{"compound": "NdIr₃B₂", "space_group": "P6/mmm", "method": "r²SCAN", "reflectance dip wavelength [nm]": 430, "reflectivity at the dip wavelength [%]": 43}
{"compound": "Cu₂Au₃Al₂", "space_group": "Immm", "method": "r²SCAN", "worst-axis resistivity scaling figure of merit ρ0 × λ [×10⁻¹⁶ Ω m²]": 15.5}
{"compound": "CaY₂O₄", "space_group": "Fd-3m", "method": "r²SCAN", "vibrational Helmholtz energy A_vib at 50 K [meV per atom]": 57, "vibrational Helmholtz energy A_vib at 100 K [meV per atom]": 56, "vibrational Helmholtz energy A_vib at 200 K [meV per atom]": 47, "vibrational Helmholtz energy A_vib at 298 K [meV per atom]": 30, "vibrational Helmholtz energy A_vib at 600 K [meV per atom]": -61, "vibrational Helmholtz energy A_vib at 1000 K [meV per atom]": -238}
{"compound": "CdGeP₂ chalcopyrite", "method": "r²SCAN", "Vzz(P) [×10²¹ V/m²]": -7.18, "asymmetry parameter η of the P EFG tensor": 0.81}
{"compound": "C₁₇H₁₆ClNO₂", "space_group": "P-1", "method": "r2SCAN+rVV10", "computed min. direct gap [eV]": 2.82}
{"compound": "MgGeSb2", "space_group": "I-42d", "method": "r2SCAN+rVV10", "mean Bader charge on magnesium atoms [e]": 1.53, "mean Bader charge on germanium atoms [e]": 0.03, "mean Bader charge on antimony atoms [e]": -0.78}
{"compound": "HfTi₃Ru₄", "space_group": "Pmmm", "method": "r²SCAN", "nearest-neighbour bond length d(Ti–Ru) [angstrom]": 2.63, "nearest-neighbour bond length d(Hf–Ru) [angstrom]": 2.70}
{"compound": "3C-SiC", "space_group": "F-43m", "system": "B on Si's site next to a vacancy of C", "method": "HSE", "remark": "at or just beyond a band edge in HSE06", "charge-state transition level (+/0) referenced to the VBM [eV]": 2.27, "charge-state transition level (+/0) under the CBM [eV]": -0.05}